Simulation summary

When monoclinic Pb2Ge3C in Cm, no. 8 (at 4 gigapascals) is calculated with r2SCAN, the wavenumber of the lowest-lying optical phonon at the Brillouin zone centre (negative if imaginary) is 38.19 1/cm.
When orthorhombic FeNi2 in Pnma, no. 62 is calculated with r2SCAN, the Fe 3d PDOS per atom integrated over occupied states is 6.6, the occupied Fe 3d band center relative to the Fermi level is -3.58 eV, the Ni 3d PDOS per atom integrated over occupied states is 8.8 and the occupied Ni 3d band center relative to the Fermi level is -2.49 eV.